First-principles data

At the DFT-r2SCAN level, RuLaGe3 (I4mm, No. 107) shows a highest phonon frequency ω_max of 286 cm⁻¹, an average phonon frequency ⟨ω⟩ of 151 cm⁻¹, a Debye temp. (from avg. phonon frequency) of 291 K, a width of the widest forbidden frequency range between phonon bands of 0 cm⁻¹, a vibrational zero-point energy of 28.2 meV per atom and a constant-volume specific heat capacity at 298 K of 0.259 J/(g K).

According to DFT-r2SCAN, Ca2Pd6SiB (R-3m) has an abs(C_Q) for B of 0.059 MHz and a highest NQR transition frequency for B of 0.029 MHz.

At the Boltzmann equation in r2SCAN level, SrN6 (Fddd, No. 70) shows a r2SCAN BTE coherent share of κ_lat at 300 K of 25.10 %, a lattice thermal conductivity anisotropy κ_max/κ_min at 300 K (r2SCAN) of 1.51, a lowest directional κ_L at 300 K (r2SCAN) of 1.24 W/mK, a r2SCAN average phonon linewidth-to-frequency ratio at 300 K of 7.7 % and an isotropic average of the lattice thermal conductivity tensor at 300 K (Boltzmann transport, r2SCAN meta-GGA) of 1.57 W/mK.

According to DFT-r2SCAN, Cs2NpO4(O2) (Immm) has a hull distance of 72 meV per atom, a cohesive energy E_c of 4.57 eV per atom, a density ρ of 5.12 g/cc and a formation energy with SOC of -2.058 eV per atom.